Simulation summary

1. Ba8Zr7TiO24 (P4mm): r2SCAN0 net moment 0.00 μB/formula unit
2. ScTi2N3 (Immm): DFT-PBEsol net moment 0.00 μB/formula unit